- Cs₅Au₄I [P4/mmm, No. 123]: HSE06 theoretical minimum vertical gap between the valence and conduction bands 2.19 eV, theoretical band gap with SOC 1.52 eV, theoretical spin-orbit-corrected direct band-gap energy 1.89 eV
- K₂LiPSe₄ [Fddd, No. 70]: r²SCAN+rVV10 theoretical minimum vertical gap between the valence and conduction bands 1.89 eV
- CoRh3O6 [R3]: r²SCAN theoretical minimum vertical gap between the valence and conduction bands 0.99 eV
- cesium neodymium tetraphosphate [P2₁, No. 4]: HSE06 (remark: 4f levels left out) theoretical minimum vertical gap between the valence and conduction bands 7.21 eV